sinoite (Si2N2O), nearest-neighbor N_O–C_N pair | r²SCAN | lowest energy found relative to the nearest pair (charge -2, 3.89 Å apart) -0.11 eV